* CuSn(PO4)2 (space group P21/m): HSE06 hybrid DFT calculated band gap 4.3 eV
* Fe2 Mn1 Ni6 O16 Si3 (space group R3m): HSE06 hybrid DFT calculated band gap 2.1 eV